Calculated properties

At the r2SCAN+U level, orthorhombic Sr4CoNbO8 (space group Cmmm) shows a highest lattice vibrational frequency of 846 1/cm, a mean phonon frequency of 317 1/cm, a ΘD from the first moment of the phonon DOS of 608 K, a widest gap in the phonon density of states of 21 1/cm, a vibrational zero-point energy of 58.9 meV per atom and a cv at 298 K of 0.446 J g⁻¹ K⁻¹.
According to r2SCAN, SrNiRuGa2 (space group I-4m2) (remark: metallic, and in good metals electrons carry most of the heat) has a Pugh's ductility index (B/G) of 1.70, a vl of 4.24 km s⁻¹, a transverse elastic wave velocity vt of 2.44 km s⁻¹, a mean sound speed of 2.71 km s⁻¹, a TD of 303 K and a κph,min of 0.72 W/(m K).